DFT results

DFT (r2SCAN) run on RhPd14Ga (space group Amm2) finished: resistivity times mean free path along worst axis = 17.4 ×10⁻¹⁶ Ω m², spin polarisation of current = 12 %
DFT (r2SCAN) run on monoclinic Ca2Ce3PuN6 (space group C2/m) finished: resistivity times mean free path along worst axis = 71.2 ×10⁻¹⁶ Ω m², spin polarisation of current = 98 %
DFT (r2SCAN) run on rhombohedral La3Ni7Ga2 (space group R-3m) finished: resistivity times mean free path along worst axis = 30.6 ×10⁻¹⁶ Ω m²
DFT (r2SCAN) run on orthorhombic La2NiB10 (space group Pbam) finished: resistivity times mean free path along worst axis = 33.2 ×10⁻¹⁶ Ω m²
DFT (r2SCAN) run on orthorhombic YMnSe3 (space group Pnma) finished: resistivity times mean free path along worst axis = 99.6 ×10⁻¹⁶ Ω m², spin polarisation of current = 100 %
DFT (r2SCAN) run on NiPd2Pt5 (space group I4/mmm) finished: resistivity times mean free path along worst axis = 10.3 ×10⁻¹⁶ Ω m², spin polarisation of current = 3 %
DFT (r2SCAN) run on monoclinic Ti4Co2Zn5 (space group P2/m) finished: resistivity times mean free path along worst axis = 30.9 ×10⁻¹⁶ Ω m²
DFT (r2SCAN) run on NbVW (space group Cmme) finished: resistivity times mean free path along worst axis = 10.5 ×10⁻¹⁶ Ω m²